compound; space group; method; remark; Pugh ratio (K/G); longitudinal wave speed c_L [km/s]; transverse speed of sound [km/s]; average speed of sound [km/s]; Debye temperature [K]; minimum lattice thermal conductivity [W/m·K]
barium germanide (Ba2Ge); Pnma, no. 62; r²SCAN; -; 1.90; 2.86; 1.59; 1.77; 156; 0.29
strontium zinc palladium oxide (Sr2ZnPdO5); Cmc21, no. 36; r²SCAN; -; 1.94; 4.88; 2.69; 3.00; 377; 1.0
chromium rhodium telluride (Cr2RhTe6); P-31m, no. 162; r2SCAN+rVV10; metallic, and in good metals electrons carry most of the heat; 2.88; 2.97; 1.45; 1.62; 164; 0.38
Mn-Fe-Co compound MnFeCo2; Imm2, no. 44; r²SCAN; metallic, and in good metals electrons carry most of the heat; 1.63; 6.25; 3.64; 4.03; 528; 1.5